DFT results

We ran PBEsol, with HSE06's band energies on tetragonal Cd4BeTe5 [I-4] and found that its acoustic phonons' share of the holes' resistance, to the nearest 5% is 5 %, its momentum relaxation time of holes is 31 fs, its hole mobility along c, where the crystal is tetragonal, trigonal or hexagonal is 91 cm²/(V s), its hole mobility from full matrix elements, along the best axis is 100 cm²/(V s), its size of the Seebeck coefficient with 10¹⁸ holes per cm³, by that model is 450 μV/K and its holes' density-of-states mass on HSE06's bands is 0.70 mₑ.